Computed values

glassy B0.51Si0.49Ox; r2SCAN with HSE06's shift (remark: a learned potential made the glass); calculated Tauc bandgap E_g: 8.22 eV; RI at 633 nm: 1.460
glassy Te0.64Sb0.28Ge0.08; r2SCAN with HSE06's shift (remark: a learned potential made the glass; this method failed a lab check: Tauc gap, between like materials); calculated Tauc bandgap E_g: 0.677 eV
glassy silicon calcium oxynitride (Si0.78Ca0.22O0.516N0.842); r2SCAN with HSE06's shift (remark: a learned potential made the glass); calculated Tauc bandgap E_g: 4.87 eV; RI at 633 nm: 1.891
glassy Y0.7Zr0.18Ti0.12Ox; r2SCAN with HSE06's shift (remark: a learned potential made the glass); calculated Tauc bandgap E_g: 4.56 eV; RI at 633 nm: 2.053
glassy silicon boron oxynitride (Si0.92B0.08O0.149N1.207); r2SCAN with HSE06's shift (remark: a learned potential made the glass); calculated Tauc bandgap E_g: 4.521 eV; RI at 633 nm: 1.992
glassy Te0.36Sb0.29Ge0.27Se0.08; r2SCAN with HSE06's shift (remark: a learned potential made the glass; this method failed a lab check: Tauc gap, between like materials); calculated Tauc bandgap E_g: 0.336 eV
amorphous Sb27P7Te66; r2SCAN with HSE06's shift (remark: a learned potential made the glass; this method failed a lab check: Tauc gap, between like materials); calculated Tauc bandgap E_g: 0.602 eV
glassy As0.28Se0.28Ge0.26Te0.18; r2SCAN with HSE06's shift (remark: a learned potential made the glass; this method failed a lab check: Tauc gap, between like materials); calculated Tauc bandgap E_g: 0.925 eV